CsCl-type YAu by r²SCAN => median phonon energy weighted by contribution to the resistivity at 77 K 4.7 meV
V3GeC [Cmcm] by r²SCAN => median phonon energy weighted by contribution to the resistivity at 77 K 19 meV
Hf₂GaN [P6₃/mmc] by PBEsol+SOC => median phonon energy weighted by contribution to the resistivity at 77 K 12 meV
Co₂Al₂Ge [P-3m1] by r²SCAN => median phonon energy weighted by contribution to the resistivity at 77 K 20 meV